First-principles data

PBEsol predicts that RbCdSbBr3Cl3 [P1] has a lowest optical phonon at the zone centre (negative if imaginary) of 24.62 cm⁻¹, a mean electronic relative permittivity of 3.476 and a long-wavelength refractive index (mean over directions) of 1.864.
r2SCAN+U+rVV10 predicts that triclinic F12Ta2V [P-1, triclinic] has an elastic constant (C44) of 19.8 GPa, an elastic constant (C55) of 22.0 GPa, an elastic constant (C66) of 14.6 GPa, an elastic constant (C14) of -5.0 GPa, an elastic constant (C15) of -2.5 GPa and an elastic constant (C16) of 1.3 GPa.
r²SCAN predicts that orthorhombic HfZr2 [Cmcm, orthorhombic] has a formation energy of 0.01 eV/atom.
Experiment gives Sn (Fd-3m) a bulk modulus of 42.5 GPa (semiconducting form). PBEsol gives alpha-tin [Fd-3m, cubic] a bulk modulus of 42 GPa.
HSE06 gives tetragonal RuTi3 [P4/mmm, tetragonal] a volume of 15.7 Å³/atom.
r2SCAN+U predicts that tetragonal AcCr2LaO8 [I-4m2, tetragonal] has a mean electron effective mass of 3.50 m_e.
r2SCAN with HSE06 band edges predicts that a tin antisite on the magnesium site (Sn_Mg) in beta-NaFeO2-type magnesium tin nitride (in equilibrium with the phases into which the crystal would decompose) (remark: further charges may be stable) has a formation energy with Fermi level in mid gap of -0.01 eV.
r²SCAN predicts that monoclinic AgBiPd3 [P21/m, monoclinic] has an electrons per atom (filled shells, Bi 6p) of 3.1 and a band centre from the Fermi level (filled shells, Bi 6p) of -4.12 eV.